Simulation summary

Q: What does DFT (r2SCAN) give for cubic TiFeNiZn (space group No. 216)?
A: The unit cell volume (16 atoms) is 200.5 Å³.

Q: What does rev-vdW-DF2 give for orthorhombic Ga2NCl (space group No. 31)?
A: The unit cell volume is 142.3 Å³, the number of formula units Z is 2 and the volume per atom is 17.79 Å³.

Task: estimate the DFT (PBEsol) result for tetragonal CaIrCuSi2 (space group No. 119).
Answer: conventional cell volume (10 atoms) 161.4 Å³

Task: estimate the revTPSS result for wurtzite SiGe (space group No. 186).
Answer: cell volume 86.03 Å³, number of formula units Z 2 and volume per atom 21.51 Å³

Task: estimate the r²SCAN+rVV10 result for tetragonal SeO2 (selenium(IV) oxide) (space group No. 92).
Answer: cell volume V (12 atoms) 167.3 Å³

Q: What does r²SCAN+SOC give for Mo3Ru3AgAl (space group Pmm2)?
A: The cell volume V (8 atoms) is 119.1 Å³.

Task: estimate the DFT (r2SCAN) result for Pt8Sn (space group I4/mmm).
Answer: unit cell volume 283.3 Å³ and number of formula units Z 2

Task: estimate the r²SCAN+SOC result for orthorhombic AgGaSeTe (space group No. 24).
Answer: unit cell volume 443.3 Å³, number of formula units Z 4 and volume per atom 27.70 Å³

Task: estimate the DFT (r2SCAN) result for orthorhombic LaAc2CuS5 (space group No. 36).
Answer: unit cell volume (Z = 4) 887.4 Å³

Task: estimate the PET-MAD-S 1.6+D3(BJ) (machine-learned potential) result for rhombohedral Ca3Zn3BiSb2H3 (space group No. 146).
Answer: cell volume (hexagonal axes) 699.0 Å³ and number of formula units Z 3

Task: estimate the r²SCAN+U result for monoclinic Ca2TiReO6 (space group No. 11).
Answer: unit cell volume 229.0 Å³, number of formula units Z 2 and volume per atom 11.45 Å³

Q: What does DFT (PBE) give for HgCdSeTe (space group R3m)?
A: The unit-cell volume (hexagonal axes, 12 atoms) is 399.1 Å³.

Q: What does r²SCAN+U give for tetragonal KCeF4 (space group No. 141)?
A: The unit-cell volume (Z = 4) is 400.8 Å³.

Task: estimate the DFT (PBEsol) result for tetragonal HfSiS (space group No. 129).
Answer: cell volume V (Z = 2) 97.09 Å³

Q: What does PET-OMAD-S (machine-learned potential) give for orthorhombic InGa4Sb5 (space group No. 44)?
A: The conventional cell volume is 593.3 Å³ and the number of formula units Z is 2.

Q: What does DFT (LDA) give for cubic Ag7AsS6 (space group No. 198)?
A: The volume of the unit cell (56 atoms) is 1063 Å³ and the volume per atom is 18.99 Å³.